Simulation summary

PW91 run on A-type yttrium oxide [P-3m1] finished: volume of the unit cell = 68.89 Å³, number of formula units Z = 1
HSE run on MgZn4Se5 [I-4m2] finished: volume of the conventional unit cell = 475.6 Å³, number of formula units Z = 2, volume per atom = 23.78 Å³
PET-OMAD-S (machine-learned potential) run on PdTe2 [P-3m1] finished: unit-cell volume (Z = 1) = 71.25 Å³, volume per atom = 23.75 Å³
rigid-ion Morse (force field) run on Zn₂MgO₃ [Imm2] finished: cell volume (12 atoms) = 141.7 Å³, volume per atom = 11.81 Å³
mBEEF run on WTa₄C₂N₃ [P3m1] finished: unit cell volume = 106.4 Å³, number of formula units Z = 1
HISS run on PtB (platinum monoboride) [I4₁/amd] finished: cell volume V (16 atoms) = 170.0 Å³
r²SCAN run on beta-MoB [Cmcm] finished: unit cell volume = 82.39 Å³, number of formula units Z = 4
GFN1-xTB (tight binding) run on Al₄P₂AsSb [P3m1] finished: conventional cell volume (8 atoms) = 178.0 Å³
GFN1-xTB (tight binding) run on SnGe₂ [I4/mmm] finished: volume of the conventional unit cell = 106.6 Å³, number of atoms in the cell = 6
BLYP run on MgPbC₂O₆ [R-3] finished: unit cell volume (hexagonal axes) = 376.8 Å³, number of atoms in the cell = 30
r²SCAN run on Ru₂SrGeP [I4mm] finished: cell volume = 184.4 Å³, number of formula units Z = 2, volume per atom = 18.44 Å³
HSE12s run on Sc4AuCu2Cd [R-3m] finished: unit cell volume (hexagonal axes, Z = 3) = 464.2 Å³